Computed values

Formula & Symmetry & System & Functional & Remark & Result \\
\hline
AsN & Cm & - & r2SCAN+rVV10 & - & mean atoms-in-molecules (AIM) charge on As 0.02 e; mean atoms-in-molecules (AIM) charge on N -0.02 e \\
MoN & P3m1 & Ru substituting for Mo, 1 in 18 & DFT-PBEsol & - & substitution energy 1.69 eV \\
Se2Si & P21/c & - & r2SCAN+rVV10 & - & root-mean-square displacement of Si along one axis at 298 K 0.131 Å; root-mean-square displacement of Se along one axis at 298 K 0.143 Å \\
Co3PdN & Pm-3m & - & DFT-r2SCAN & - & net magnetic moment μ 1.13 μ_B/atom \\
hexagonal GaInO3 & - & Mg-on-In substitution (MgIn) & r2SCAN with HSE06 band edges & - & (0/-) thermodynamic transition level above the valence band edge 0.94 eV; (0/-) thermodynamic transition level below the conduction band edge 2.33 eV \\
CuSr4 & Pm-3m & - & DFT-r2SCAN & - & C11 22.8 GPa; C12 14.1 GPa; C44 10.3 GPa \\
V3S2 & I4/mmm & - & HSE06+D3(BJ) & - & lowest zone-center optical phonon frequency (negative if imaginary) 118.9 1/cm \\
NiO7P2 & P21 & - & r2SCAN+U & - & electric field gradient Vzz at Ni -2.55 ×10²¹ V/m²; ηQ(Ni) 0.79; Ni NQCC (absolute value) 9.98 MHz; max. NQR freq. (Ni) 5.48 MHz \\
B2KO6Ta & Pmn21 & - & DFT-HSE06 & - & ΔHf -2.67 eV atom⁻¹ \\
Fe4O(PO4)2 & P21/c & - & r2SCAN+U & - & Weiss constant θ -135 K \\
MnNaO4Rb2 & P21/m & (0 1 0) facet, top layer O, then Rb2NaMnO2, from the bulk band edges & DFT-HSE06 & - & surface EA 2.17 eV \\
F6LiNaTe & P42nm & - & DFT-r2SCAN & - & electron effective mass in the ab plane 3.8 m_e \\
C22H20Br2N4O6S2 & P-1 & - & r2SCAN+rVV10 & - & electric field gradient Vzz at S 2.32 ×10²¹ V/m²; ηQ(S) 0.46; S NQCC (absolute value) 3.89 MHz; max. NQR freq. (S) 2.01 MHz; electric field gradient Vzz at Br 76.4 ×10²¹ V/m²; ηQ(Br) 0.10 \\
Ti3Ga on AlGaSb2(001) & - & - & r2SCAN with HSE06 band edges & this method failed its lab check & electron injection barrier 0.60 eV; hole injection barrier 0.25 eV \\
AsClCu2O4 & P21/m & - & DFT-r2SCAN & - & a-axis hole mass mh,a 0.83 m_e; b-axis hole effective mass 2.3 m_e \\
CGe3Pb4 & P3m1 & - & DFT (LDA) & - & lowest zone-center optical phonon frequency (negative if imaginary) 17.02 1/cm \\
Pd2SbSr2 & C2/c & (1 1 0) facet & DFT-r2SCAN & - & work function φ 2.01 eV \\
C11H10O3 & P21 & O vacancy, site 2a at 0.21 1.0 0.91, in equilibrium with the phases into which the crystal would decompose & r2SCAN+rVV10 with HSE06 band edges & Its formation energy is below zero at every Fermi level, so either the crystal takes up this defect in bulk, or a competing phase that would limit it isn't listed & defect formation energy of the 0 charge state for EF at the valence band edge -0.36 eV; defect formation energy of the -1 charge state for EF at the valence band edge 2.57 eV \\
Pd5InSe2 & I4/mmm & - & r2SCAN+rVV10 & - & bulk modulus B 60 GPa \\
Li5O9P2V & Ibam & - & r2SCAN+U & - & Weiss constant θ 158 K \\
La2AgAu & R3m & - & DFT-r2SCAN & - & calculated density 7.872 g/cm³; avg. NN distance rNN 3.129 Å; lattice parameter a 4.263 Å; c 23.43 Å; average nearest-neighbor distance at the 6-coordinate Ag site 3.156 Å \\
aluminum magnesium oxide glass (Mg/(Al+Mg) = 0.22) & - & - & r2SCAN+rVV10 & a learned potential made the glass; this method failed its lab check; its conductivities tend to be low & κAF at 100 K 0.591 W/m·K; κAF at 150 K 0.934 W/m·K; κAF at 200 K 1.19 W/m·K; κAF at 250 K 1.38 W/m·K; κAF at 400 K 1.68 W/m·K; κAF at 500 K 1.78 W/m·K \\
Au2La3Zn & P4/mmm & - & DFT-r2SCAN & - & Drude plasma frequency 4.34 eV; root-mean-square Fermi velocity 5.03 ×10⁵ m/s; interconnect figure of merit ρλ 15.0 ×10⁻¹⁶ Ω m²; lowest Drude plasma frequency 3.70 eV; maximum Drude plasma frequency 4.63 eV; ρλ product along the best axis 13.6 ×10⁻¹⁶ Ω m² \\
AlO6WY & P-31c & - & DFT-r2SCAN & - & C11 330 GPa; C12 140 GPa; C13 108 GPa; C33 213 GPa; C44 80.7 GPa; C15 30.1 GPa \\